Calculated properties

HSE06 predicts that normal spinel magnesium indate has a computed bandgap energy of 3.54 eV.

PBEsol predicts that Li2ReS3 [R-3c] has a density of electronic states g(E) within roughly 0.4 eV on either side of the Fermi level of 0.462 states/eV per atom.

HSE06 gives YMgB4 [P6/mmm] ((1+1) SL) an elastic stiffness coefficient c33 of 313.2 GPa, an elastic stiffness coefficient c44 of 72.20 GPa, a νH of 0.206, a polycrystalline longitudinal sound velocity of 8.732 km s⁻¹, an isotropic aggregate VS of 5.314 km s⁻¹ and a θD from elastic constants of 790.9 K.

r²SCAN gives the (11-1) surface of AgGeSiP3 [Cm] (ending in 2 P over P) an E_vac − EF of 5.83 eV.

r²SCAN gives LaCoAsN [P4/nmm] an elastic constant C11 of 227 GPa, an elastic constant C12 of 76.4 GPa, an elastic constant C13 of 101 GPa, an elastic constant C33 of 290 GPa, an elastic constant C44 of 83.8 GPa and an elastic constant C66 of 69.3 GPa.

r²SCAN predicts that TiGeRuO6 [P21/c] has a mean atomic volume of 10.1 Å³/atom.

r²SCAN predicts that La3Ir7Pd2 [R-3m] has a G of 57.4 GPa, a Young's modulus of 157 GPa, a Poisson ratio (ν) of 0.36, a volumetric mass density of 14.8 g/cm3, a bulk modulus (K) of 192 GPa and an elastic anisotropy (universal index) of 0.77.

r²SCAN gives KTaMoO6 [P3] an absolute value of the nuclear quadrupole coupling constant of tantalum of 1184 MHz, a position of the highest-frequency peak in the tantalum NQR spectrum of 254 MHz, a Vzz at the Mo nucleus of 1.95 ×10²¹ V/m², a Mo quadrupolar asymmetry parameter ηQ of 0.00, an absolute value of the nuclear quadrupole coupling constant of molybdenum of 1.04 MHz and a position of the highest-frequency peak in the molybdenum NQR spectrum of 0.311 MHz.

r2SCAN+rVV10 predicts that C14H11CrNO2 [P-1] has a 2p orbital population per N atom (occupied states) of 3.1, a mean energy of the filled nitrogen 2p states measured from the valence band edge of -5.52 eV, a 1s orbital population per H atom (occupied states) of 0.6, a mean energy of the filled hydrogen 1s states measured from the valence band edge of -6.98 eV, a 3d orbital population per Cr atom (occupied states) of 5.1 and a mean energy of the filled chromium 3d states measured from the valence band edge of -1.38 eV.

r²SCAN predicts that YRhGa4 [Pmma] has an enthalpy of formation of -0.64 eV per atom.

r2SCAN+SOC gives electrons in LuIr3B2 [P6/mmm] (remark: The undoped crystal's own electrons and holes change the coefficient by 10 μV/K or more up to 10²¹ per cm³ at 300 K, up to 10²¹ at 600 K and up to 10²¹ at 900 K, and the second set's often at heavier doping and lower temperature too. Those values hang on the overlap, and on giving electrons and holes the same relaxation time. r2SCAN can close a real gap) a Seebeck coefficient at 900 K and a carrier concentration of 1e+18 cm⁻³ of -29 μV/K, a Seebeck coefficient at 900 K and a carrier concentration of 1e+19 cm⁻³ of -29 μV/K, a Seebeck coefficient at 900 K and a carrier concentration of 1e+20 cm⁻³ of -29 μV/K and a Seebeck coefficient at 900 K and a carrier concentration of 1e+21 cm⁻³ of -29 μV/K.

r²SCAN gives Ni2CoSe4 [Cm] a Curie point of 162 K and a magnetic transition temperature (MFA) of 235 K.

r2SCAN+U predicts that NaCu3F6 [Cmmm] has a plasma frequency ωp of 1.15 eV, a root-mean-square Fermi velocity of 1.18 ×10⁵ m/s, a λ × ρ0 of 46.7 ×10⁻¹⁶ Ω m², a lowest free-carrier plasma energy of 0.90 eV, a largest intraband plasma frequency of 1.35 eV and a ρλ product along the best axis of 31.8 ×10⁻¹⁶ Ω m².

r²SCAN predicts that ScZnIn [Imm2] has a Bader volume averaged over Sc sites of 13.1 Å3, a Bader volume averaged over Zn sites of 20.0 Å3 and a Bader volume averaged over In sites of 27.1 Å3.

r²SCAN gives a HfGa2-type TiAl2(001) slab a surface energy σ of 1.72 J/m².

r²SCAN predicts that a substitutional arsenic impurity at the sulfur site (AsS) (4-fold site) in a sheet of HRhS2 (site fraction 1/16) (remark: doubtful) has an E_vac − EF of 5.57 eV.